HSE06 + SOC gives the ZnO/CdxZn1−xO (x = 0.1875) heterojunction, strained to Cd0.125Zn0.875O (0001) a conduction band step from ZnO to Cd0.1875Zn0.8125O of -0.427 eV, a calculated band gap of ZnO of 2.48 eV and a calculated band gap of Cd0.1875Zn0.8125O of 1.94 eV. HSE06 + SOC gives the Si1−xGex (x = 0.59375)/Si1−xGex (x = 0.4375) heterojunction, strained to Si0.5Ge0.5 (001) a conduction band step from Si0.40625Ge0.59375 to Si0.5625Ge0.4375 of -0.140 eV, a valence band step from Si0.5625Ge0.4375 to Si0.40625Ge0.59375 of 0.140 eV, a calculated band gap of Si0.40625Ge0.59375 of 0.955 eV and a calculated band gap of Si0.5625Ge0.4375 of 0.955 eV.